| Crystal | Space group | Functional | Result |
|---|---|---|---|
| tetragonal Ca2Cu4Ge3Mg | P-4m2, No. 115 | r²SCAN | Cu 3d electron count per atom (filled states) 9.7; Cu 3d-band center vs. EF (occupied states) -3.36 eV; Ge 4s electron count per atom (filled states) 1.6; Ge 4s-band center vs. EF (occupied states) -8.69 eV; Ge 4p electron count per atom (filled states) 3.8; Ge 4p-band center vs. EF (occupied states) -2.82 eV |
| hexagonal CrGe2In3La3 | P-62m, No. 189 | r²SCAN | La 5d electron count per atom (filled states) 2.2; La 5d-band center vs. EF (occupied states) -2.20 eV; La 4f electron count per atom (filled states) 0.2; La 4f-band center vs. EF (occupied states) -1.54 eV; Cr 3d electron count per atom (filled states) 4.9; Cr 3d-band center vs. EF (occupied states) -2.00 eV |